trigonal NbTa4VC6 [P-3m1] | PBEsol | cell volume V (12 atoms) 127.3 Å³
MgZn2Te3 [P3m1] | PBEsol | volume of the conventional unit cell (12 atoms) 356.2 Å³ | volume per atom 29.68 Å³
GeSi2O6 [C222] | r²SCAN | volume of the conventional unit cell 260.7 Å³ | number of atoms in the cell 18
triclinic Lu10O23Se4 [P1] | HSE06 | unit cell volume 533.9 Å³ | number of atoms in the cell 37
orthorhombic AlCaFrF6 [Imma] | r²SCAN | unit cell volume 594.4 Å³ | number of atoms in the cell 36
cubic Co16WTi7Si8 [Fm-3m] | r²SCAN | volume of the conventional unit cell 1503 Å³ | number of atoms in the cell 128
rhombohedral InBiS2 [R-3m] | r2SCAN+rVV10 | volume of the unit cell (hexagonal axes, Z = 3) 307.0 Å³
Pt2NiSn [I4/mmm] | r²SCAN | unit cell volume (8 atoms) 121.3 Å³
monoclinic Mg3S2Se [Cc] | HSE06 | cell volume 572.6 Å³ | number of formula units Z 4
cubic scandium chloride (ScCl3) [Pm-3m] | PBEsol | unit cell volume 119.1 Å³ | number of formula units Z 1
cubic ZnMg3O4 [Pm-3m] | rigid-ion Morse (force field) | volume of the unit cell 75.28 Å³ | number of formula units Z 1
cubic Ni2Zr [Fd-3m] | EAM (force field) | unit cell volume (Z = 8) 321.8 Å³ | volume per atom 13.41 Å³
monoclinic Pb6Sn2Se5Te3 [Pm] | PBEsol | cell volume 476.7 Å³ | number of formula units Z 1
cubic InCa3O [Pm-3m] | SOGGA11 | cell volume (5 atoms) 125.7 Å³ | volume per atom 25.15 Å³
trigonal Ga3InPSb3 [P3m1] | r²SCAN | conventional cell volume 225.4 Å³ | number of atoms in the cell 8
rhombohedral AuPt4 [R-3m] | EAM (force field) | cell volume V (hexagonal axes) 232.6 Å³ | number of formula units Z 3 | volume per atom 15.51 Å³
tetragonal Al4Li3 [P-4m2] | r²SCAN | volume of the conventional unit cell (Z = 1) 122.9 Å³ | volume per atom 17.56 Å³
tetragonal SnZnAg [I4/mmm] | r²SCAN | cell volume (12 atoms) 237.5 Å³
orthorhombic PtBa2O4 [Cmmm] | HSE06 | cell volume V 269.3 Å³ | number of formula units Z 2
tetragonal rubidium manganese trichloride (RbMnCl3) [P4/mbm] | PET-OMat-S (machine-learned potential) (remark: not the ground state) | volume of the unit cell (10 atoms) 264.3 Å³
monoclinic Mn8Sb15AsO33 [Pm] | r2SCAN+U | unit cell volume (57 atoms) 922.3 Å³ | volume per atom 16.18 Å³
tetragonal TiHfSrBaO6 [P4/nmm] | PBE | volume of the conventional unit cell 273.0 Å³ | number of atoms in the cell 20
Al6As5Sb [Pm] | LDA | unit cell volume (12 atoms) 281.6 Å³ | volume per atom 23.47 Å³
monoclinic calcium metatantalate (CaTa2O6) [C2/m] | r2SCAN+rVV10 | cell volume V 244.5 Å³ | number of formula units Z 2 | volume per atom 13.59 Å³